Simulation summary

r²SCAN+U run on Zn2FeNpO6 (P-1) finished: electron density-of-states effective mass = 2.4 m_0, effective density of states in the conduction band at room temperature = 9.5e+19 cm⁻³, gap to the next-higher conduction band in the same spin channel = 0.21 eV, energy offset to the CBM of the other spin channel = 0.26 eV, m_h* = 6.6 m_0, density of states effective mass of holes = 3.7 m_0
r²SCAN+rVV10 run on MnHfSe3 (Ama2) finished: principal component of the electric field gradient at the manganese site = 1.87 ×10²¹ V/m², η of the EFG at Mn = 0.29, unsigned quadrupole coupling constant (QCC) of Mn = 14.9 MHz, maximum manganese nuclear quadrupole resonance (NQR) frequency = 4.40 MHz, principal component of the electric field gradient at the hafnium site = 4.61 ×10²¹ V/m², η of the EFG at Hf = 0.16
SevenNet-l3i5+D3(BJ) (machine-learned potential) run on YScIn2N4 (P4mm), +2% biaxial strain in the (001) plane, other dimensions held finished: lowest optical-branch frequency at the BZ center (negative for an imaginary mode) = 99.31 cm-1
HSE06 run on tetragonal phosphorus(V) chloride finished: calculated E_g^dir = 3.17 eV, calculated band gap including spin-orbit coupling = 3.17 eV
r²SCAN run on chromium heminitride (I4_1/amd) finished: ε_2 at 3 eV excluding the intraband (Drude) term = 11, ε_2 at 5 eV excluding the intraband (Drude) term = 7.9
r²SCAN with HSE06 band edges run on Cu6SnWSe8 (F-43m), substitutional Sb on the Sn site, in the growth limit that most favours this defect (remark: further charges may be stable) finished: ΔE_f(q = 0) with the Fermi energy at the VBM = 0.04 eV, ΔE_f(q = -1) with the Fermi energy at the VBM = 1.15 eV
r²SCAN run on LaCuAs2 (Fmm2) finished: E_form = -0.99 eV atom⁻¹
PET-OMAD-S (machine-learned potential) run on TiSiO4 (I-4m2) finished: mean atomic volume = 20.6 Å3/atom
r²SCAN+U shifted to the HSE06 gap run on LiFeSi2O6 (C2/c) finished: n_∞ = 1.75, ε_inf = 3.07, refractive index at 589 nm = 1.79, static electronic birefringence = 0.029, optical birefringence at 589 nm = 0.038, Abbe number = 30
r²SCAN run on Cu3In (Pmmn) finished: mean atomic volume = 13.8 Å3/atom
r²SCAN+rVV10 run on F-43m BN(110) on P-4m2 AlInP2(100) [zincblende (110)] finished: work of separation = 0.27 J m-2, d_min (film–substrate) = 3.07 Å, interface dipole = -0.14 eV
HSE06+D3 run on Sr2MgTeO6 (C2/m) finished: calculated E_g^dir = 5.02 eV, calculated band gap including spin-orbit coupling = 5.02 eV, ρ_calc = 5.84 g/cc, energy relative to competing phases = -73 meV/atom
r²SCAN run on TiPt3Cu2 (Cmmm) finished: mean Bader charge on titanium atoms = 1.66 e, mean Bader charge on platinum atoms = -0.73 e, mean Bader charge on copper atoms = 0.27 e
r²SCAN run on Ca2RhSn2 (C2/m) finished: ε_2 at 0.5 eV excluding the intraband (Drude) term = 29, ε_2 at 0.75 eV excluding the intraband (Drude) term = 23, ε_2 at 1 eV excluding the intraband (Drude) term = 20, ε_2 at 1.25 eV excluding the intraband (Drude) term = 17, ε_2 at 1.5 eV excluding the intraband (Drude) term = 17, ε_2 at 2 eV excluding the intraband (Drude) term = 13
r²SCAN+rVV10 run on La2AuGaSe5 (Cmc2_1) finished: energy above the hull (EAH) = 92 meV/atom, cohesive energy = 4.64 eV atom⁻¹, ρ_calc = 6.90 g/cc, formation energy with SOC = -1.438 eV atom⁻¹
HSE06 run on ordered Zn0.5Hg0.5Te0.5Se0.5 (Cm) finished: calculated lowest direct band-gap energy E_dir = 0.659 eV, orientationally averaged effective hole mass (harmonic average) = 0.148 m_0